| Compound | Symmetry | System | Method | Remark | Result |
|---|---|---|---|---|---|
| SbAsSe3 | P21/m | - | r²SCAN with spin–orbit coupling | The undoped crystal's own electrons and holes change the coefficient by 10 μV/K or more up to 10¹⁹ per cm³ at 600 K and up to 10²⁰ at 900 K, and the second set's often at heavier doping and lower temperature too. Those values, of which some even have their sign reversed, hang on the gap, and on giving electrons and holes the same relaxation time. r2SCAN usually makes a gap too narrow. HSE06 gives these bands a gap of 0.54 eV | undoped Seebeck coefficient at 300 K -134 uV/K; undoped Seebeck coefficient at 600 K -62 uV/K; undoped Seebeck coefficient at 900 K -46 uV/K |
| a-SiO1.22N0.52–InGaAs2 interface | - | - | dielectric-dependent PBE0 | a learned potential made the glass; this method failed its lab check | calculated Eg of the dielectric 6.575 eV |
| Sr6Fe(CN2)2N3 | P2_12_12, no. 18 | - | r²SCAN shifted to the HSE06 gap | - | calculated E_onset − Eg 0.02 eV; direct contribution to the absorption coefficient at 589 nm 9.0 per μm; η_max of an ideal 0.5 μm thick solar cell (direct transitions only) 28.5 % |
| CuAg2Au6 | C2/m | - | r2SCAN | - | shortest Cu–Au distance 2.80 angstrom; shortest Ag–Ag distance 2.87 angstrom |
| IrCu4Zn5 | P4/mmm, no. 123 | - | r2SCAN | - | reflectance at 450 nm 54 %; reflectance at 550 nm 61 %; reflectance at 633 nm 74 %; reflectance at 650 nm 76 % |
| BaAg2BiF8 | Pmn2_1, no. 31 | - | r2SCAN | - | average QTAIM atomic volume of Ag 18.1 Å³; average QTAIM atomic volume of Ba 23.5 Å³; average QTAIM atomic volume of Bi 16.7 Å³; average QTAIM atomic volume of F 14.4 Å³ |
| W9C | Pmmn, no. 59 | - | r2SCAN | - | mass density 18.53 g/cc; energy above the convex hull of competing phases 116 meV/atom; E_coh per atom 7.85 eV atom⁻¹; density of states at the Fermi level 0.48 per eV per atom |
| Co2Si (101) covered by GdSb (100) | - | - | r²SCAN+rVV10 | - | work of separation 2.38 J/m^2; shortest interatomic distance across the interface 2.49 angstrom; contact potential difference Φ(GdSb) − Φ(Co2Si) -0.88 eV |
| Co2Mn3Cr(PO4)6 | P1, no. 1 | - | r²SCAN+U | - | bulk-to-shear modulus ratio 2.86; longitudinal wave velocity 7.80 km/s; transverse wave speed cT 3.81 km/s; average acoustic velocity 4.28 km/s; TD 562 K; minimum phonon thermal conductivity 1.7 W/m·K |
| YNi2Ga3 | P6/mmm, no. 191 | - | r2SCAN | - | Y 4d contribution to N(EF) in states per eV per Y atom 0.51; Ni 3d contribution to N(EF) in states per eV per Ni atom 0.54; Ga 4s contribution to N(EF) in states per eV per Ga atom 0.020; Ga 4p contribution to N(EF) in states per eV per Ga atom 0.27 |
| CaNi2Zn4 | I4/mmm, no. 139 | - | r2SCAN | - | shortest Zn–Zn distance 2.48 angstrom; shortest Ni–Ni distance 2.50 angstrom; shortest Ca–Zn distance 2.75 angstrom |
| Cd3SiO5 | P4/nmm, no. 129 | O_i defect | HSE06 | - | donor level (0/+1) above Ev 1.24 eV; donor level (0/+1) below Ec 1.27 eV |
| MgGa2O4 | Cmce, no. 64 | - | vdW-DF2 | - | calculated minimum direct band gap 1.361 eV |
| V5Te4 | C2/m | - | r²SCAN+rVV10 | - | mass density 6.53 g/cc; energy above the convex hull of competing phases 12 meV/atom; E_coh per atom 4.38 eV atom⁻¹; density of states at the Fermi level 0.03 per eV per atom |
| NaTl3U2S6 | C2/m, no. 12 | - | r²SCAN+rVV10 | - | shortest U–S distance 2.55 angstrom; shortest Na–S distance 2.86 angstrom; shortest Tl–S distance 3.16 angstrom |
| 1L α-In2Se3 (octahedral In down) supported on Au (110) | - | - | r²SCAN+rVV10 | - | work of adhesion W_adh for rigid separation 0.914 J/m^2; out-of-plane spacing between the 2D layer and the electrode 2.32 angstrom; WF of the contact 5.01 eV; VL shift on addition of the two-dimensional layer -1.13 eV |